| formula | space group | method | r2SCAN upper-to-lower edge frequency ratio of the lowest phonon band gap (1 if no gap) | r2SCAN zero-point vibrational energy [meV/atom] | lattice vibrational entropy (r2SCAN, T = 298 K) [J/(mol K)] |
|---|---|---|---|---|---|
| half-Heusler LiCdP | F-43m | r²SCAN, harmonic | 1.75 | 39.2 | 88.5 |